Computed values

compound	space group	functional	result
Bi2TeSe2	Immm, no. 71	r²SCAN+rVV10	hole effective mass along the b axis 0.22 m₀; hole effective mass along the c axis 0.28 m₀; hole eff. mass (a direction) 0.41 m₀
Sr2La2CuMnO8	C2/m, no. 12	r²SCAN+U	mh at 8° to [001] 0.72 m₀; hole effective mass along the b axis 2.7 m₀; mh* (8° from a*) 4.2 m₀
AgNO3	R3c, no. 161	DFT-r2SCAN	hole effective mass in the ab plane 3.3 m₀; hole effective mass along the c axis 40 m₀
C18H20N6O10	C2, no. 5	r²SCAN+rVV10	mh* (13° from a) 1.1 m₀; hole effective mass along the b axis 5.5 m₀; hole effective mass at 13 degrees from the direction perpendicular to the ab plane 12 m₀
SnSbBS4	P21	r²SCAN+rVV10	hole eff. mass (a direction) 0.77 m₀; hole effective mass along the b axis 2.5 m₀; mh* (⊥ ab plane) 7.8 m₀
RbHgCl3	C2/m, no. 12	r²SCAN+rVV10	hole effective mass along the b axis 1.4 m₀; hole effective mass along a direction 24° from [10−1] 4.8 m₀; hole effective mass along a direction 29° from [101] 7.5 m₀
ordered K0.5Li0.5Br	Cmcm, no. 63	r²SCAN+rVV10	hole effective mass along the c axis 0.51 m₀; hole effective mass along the b axis 8.8 m₀; hole eff. mass (a direction) 34 m₀
Ba2CdAsP	Cmc21, no. 36	r²SCAN+rVV10	hole eff. mass (a direction) 0.24 m₀; hole effective mass along the b axis 0.88 m₀; hole effective mass along the c axis 1.2 m₀
Tutton salt K2Ni(SO4)2·6H2O	-	r²SCAN+U	mh* (12° from a) 5.0 m₀; hole effective mass at 12 degrees from the direction perpendicular to the ab plane 12 m₀
CePrBr5	P21/m	r²SCAN+rVV10	mh* (2° from a) 2.5 m₀; hole effective mass along the b axis 3.3 m₀; hole effective mass at 2 degrees from the direction perpendicular to the ab plane 17 m₀
ScTeBr	Pmmn, no. 59	r²SCAN+rVV10	hole eff. mass (a direction) 0.19 m₀; hole effective mass along the b axis 0.44 m₀; hole effective mass along the c axis 30 m₀
La2NICl2	C2/m, no. 12	r²SCAN+rVV10	hole effective mass along the b axis 0.81 m₀
AgNbO3	Pbcm	DFT-r2SCAN	hole effective mass along the c axis 5.0 m₀; hole effective mass along the b axis 8.2 m₀; hole eff. mass (a direction) 9.3 m₀
Cs2K2Cd3O5	P-1, no. 2	DFT-r2SCAN	hole effective mass along a direction 13° from [101] 2.3 m₀; mh* (23° from a*) 6.0 m₀; hole effective mass mh* at 11° from the b* axis 22 m₀
NaHgPO4	Cmcm, no. 63	DFT-r2SCAN	hole effective mass along the c axis 1.9 m₀; hole effective mass along the b axis 3.2 m₀; hole eff. mass (a direction) 3.4 m₀
LaPuCd2Sb2O2	P4mm, no. 99	DFT-r2SCAN	hole effective mass in the ab plane 0.33 m₀; hole effective mass along the c axis 2.2 m₀
SrGdCuSe2S	Cmcm, no. 63	DFT-r2SCAN	hole eff. mass (a direction) 0.63 m₀; hole effective mass along the b axis 1.2 m₀; hole effective mass along the c axis 1.9 m₀
Na5NiO2(CO3)	Pmm2, no. 25	r²SCAN+U	hole effective mass along the b axis 33 m₀
NaPa2WO8	Cmmm, no. 65	DFT-r2SCAN	hole eff. mass (a direction) 4.4 m₀; hole effective mass along the c axis 19 m₀; hole effective mass along the b axis 27 m₀
Ba2InGaSe5	Cmc21	r²SCAN+rVV10	hole eff. mass (a direction) 0.65 m₀; hole effective mass along the c axis 2.0 m₀; hole effective mass along the b axis 2.6 m₀
Mn5SnO12	C2/m, no. 12	r²SCAN+U+rVV10	hole effective mass along a direction 14° from [101] 3.8 m₀; hole effective mass along a direction 17° from [10−1] 4.3 m₀; hole effective mass along the b axis 6.2 m₀
Bi2FeGaO6	P21/c	r²SCAN+U	mh* (⊥ ab plane) 1.2 m₀; hole effective mass along the b axis 2.2 m₀; hole eff. mass (a direction) 4.5 m₀
C14H12BrClOS	P1, no. 1	r²SCAN+rVV10	mh* (24° from a) 11 m₀; hole effective mass along a direction 11° from [11−1] 18 m₀; hole effective mass along a direction 6° from [1−1−1] 27 m₀
NaLi3SiO4	I41/a, no. 88	DFT-r2SCAN	hole effective mass in the ab plane 11 m₀; hole effective mass along the c axis 19 m₀
Ba4Sn3O10	Cmce, no. 64	DFT-r2SCAN	hole effective mass along the b axis 3.0 m₀; hole eff. mass (a direction) 5.5 m₀; hole effective mass along the c axis 7.9 m₀
Na3InF6	R-3	DFT-r2SCAN	hole effective mass in the ab plane 23 m₀; hole effective mass along the c axis 13 m₀
CaNiMoO(PO4)2	Pnma, no. 62	r²SCAN+U	hole effective mass along the b axis 1.3 m₀; hole effective mass along the c axis 5.8 m₀
C6H9ClN2O6S	P21, no. 4	r²SCAN+rVV10	hole eff. mass (a direction) 1.1 m₀; mh* (⊥ ab plane) 11 m₀; hole effective mass along the b axis 13 m₀
Tl2MnCrS4	Fddd, no. 70	r²SCAN+rVV10	hole eff. mass (a direction) 2.5 m₀; hole effective mass along the c axis 5.9 m₀; hole effective mass along the b axis 11 m₀
CsHgIrF6	P312	DFT-r2SCAN	hole effective mass in the ab plane 36 m₀
CsYSnBr6	P312	r²SCAN+rVV10	hole effective mass in the ab plane 4.6 m₀; hole effective mass along the c axis 12 m₀
C6H6	Pbca, no. 61	r²SCAN+rVV10	hole effective mass along the b axis 1.6 m₀; hole eff. mass (a direction) 2.8 m₀; hole effective mass along the c axis 28 m₀